DFT results

tetragonal LiScZrO4 (No. 95) was studied in r²SCAN, where its cell volume (Z = 4) equals 352.8 Å³ and its volume per atom equals 12.60 Å³.
NbV4W (F-43m) was studied in HSE, where its volume of the conventional unit cell equals 344.5 Å³ and its number of formula units Z equals 4.